* MgAl2O4 spinel (space group Fd-3m): PBE+D3(BJ) theoretical minimum direct band gap 5.263 eV